DFT results

[MS2] Pd2AlCu (P4/mmm), 1 + 1 superlattice: computed energy band gap = 0.0 eV
[HSE06] Dy₂O₅C (Cmcm, #63) (remark: 4f levels left out): computed energy band gap = 6.0 eV
[r²SCAN] K₂S₂O₇ (C2/c, #15): computed energy band gap = 6.3 eV
[r²SCAN] Cu₄RhY (F-43m, #216): computed energy band gap = 0.0 eV
[r²SCAN] KRbH₂Cl₄ (I422, #97): computed energy band gap = 6.2 eV
[HSE06] Mn₃OF₅ (C2/m, #12): computed energy band gap = 2.7 eV
[r²SCAN] NaSrSb (P63/mmc), +1% uniaxial strain along [1-100], other dimensions held: computed energy band gap = 0.3 eV
[r²SCAN] BeB₂O₄ (Cc, #9): computed energy band gap = 8.5 eV
[HSE06] V₂O₃F (Cmcm, #63): computed energy band gap = 2.7 eV
[r²SCAN] Sr2PdPtO6 (R-3): computed energy band gap = 0.4 eV
[WC] NiAu (P4/nmm), at 6 GPa: computed energy band gap = 0.0 eV
[HSE06] Sm-123 (Cu₃SmBa₂O₇) (remark: 4f levels left out): computed energy band gap = 0.0 eV
[MS-B86bl] Pt8Cu3AgGa4 (Immm), at 5 GPa: computed energy band gap = 0.0 eV
[r²SCAN] Al₂Cu₁₅La₂ (R-3m, #166): computed energy band gap = 0.0 eV
[r²SCAN] GaBa₆N (R-3, #148): computed energy band gap = 0.0 eV
[r2SCAN+D3(BJ)] (010)-oriented Zn₂AuLa₈ surface (C2/m, #12), 7.8 Å film: computed energy band gap = 0.0 eV
[HSE06] In₂AgNi₂Pd (Cmmm, #65): computed energy band gap = 0.0 eV
[r2SCAN+U] V₄CaO₉ (P4/n, #85): computed energy band gap = 2.3 eV
[r²SCAN] Zr15WO9N16 (R3): computed energy band gap = 2.2 eV
[HSE06] NaCsH₂I₄ (I422, #97): computed energy band gap = 3.8 eV
[HSE06] TlRuF6 (R-3m): computed energy band gap = 2.7 eV
[HSE06] CdNaAgSiS₄ (I-4, #82), on the lattice of AgCuCdSiS4: computed energy band gap = 2.8 eV
[r2SCAN+rVV10] Tl₂LiRbCl₈ (R32, #155): computed energy band gap = 2.5 eV
[HSE06] CsRbGeOSe2 (P-1): computed energy band gap = 3.3 eV